Calculated properties

* Tl2Cr2O7 (P-1): DFT-r2SCAN energy above hull (E_hull) 0.0 meV/atom, E_coh 4.45 eV per atom, mass density 5.62 g/cm^3, formation enthalpy with spin-orbit coupling -1.594 eV per atom [measured: density = 5.5 g/cm³]
* BaPtRuO6 (P312), at 600 K: DFT-r2SCAN median v_g of heat-carrying phonons along the direction of lowest κ 1.5 km/s, τ_median of heat carriers along the axis of smallest κ 5.1 ps